Calculated properties

FrKI2(11-20) surface (R-3m), 13.0 Å thick film
functional: hybrid DFT (HSE06)
mean distance to the nearest neighbour: 3.603 Å
distance between the film's outermost nuclei: 10.83 Å
shortest distance between two atoms: 3.429 Å

L21 ErCu2In
functional: DFT (r2SCAN)
formation energy: -0.39 eV/atom

La2MgPdO6 (P21/c)
functional: r2SCAN shifted to the HSE06 gap
refractive index at long wavelengths: 2.27
electronic permittivity: 5.15
refractive index at 589 nm: 2.36
birefringence at long wavelengths: 0.026
birefringence at 589 nm: 0.030
Abbe number: 18

wolframite nickel tungsten oxide, Gd(W) center, substituted fraction x = 1/4
functional: DFT (PBEsol)
remark: not the ground state; doubtful
substitution energy: 0.08 eV

GaAl2N3 (Cm)
functional: DFT (r2SCAN)
distance to the next valence band: 0.01 eV

SmTbNBr3 (C2/m)
functional: r2SCAN+rVV10
remark: 4f levels left out
energy above hull: 5 meV/atom
density: 5.97 g/cm³

Fr2PdCl5 (P4/mmm)
functional: r2SCAN+rVV10
calculated least direct gap: 0.40 eV

Cs3TlSe3 (C2/m)
functional: r2SCAN+rVV10
electrons per atom (filled shells, Cs 5p): 6.0
band centre from the valence band top (filled shells, Cs 5p): -7.92 eV
electrons per atom (filled shells, Tl 6s): 1.2
band centre from the valence band top (filled shells, Tl 6s): -5.74 eV
electrons per atom (filled shells, Tl 6p): 1.6
electrons per atom (filled shells, Se 4p): 5.0

TmAu(110) [Pm-3m]/indium(I) bromide (010) [Cmcm]
functional: r2SCAN+rVV10
shortest distance across: 2.80 Å
interface dipole: 0.15 eV

GaAl3N4 (P-43m), N vacancy
functional: hybrid DFT (HSE06)
transition level above valence band (0/-1): 4.37 eV
transition level below conduction band (0/-1): 0.26 eV

bismuth diselenide (C2/m)
functional: r2SCAN+rVV10
mean electron effective mass: 0.21 m_e

CoMoSeO6 (P2_12_12)
functional: r2SCAN+U+rVV10
energy above hull: 45 meV/atom
density: 4.99 g/cm³